First-principles data

ZrPdIn2 in P4/mmm / DFT (PBEsol) / unit cell volume (Z = 1) 76.67 Å³
NbW in Cmmm / DFT (PBE) / volume of the conventional unit cell (4 atoms) 67.78 Å³ / volume per atom 16.95 Å³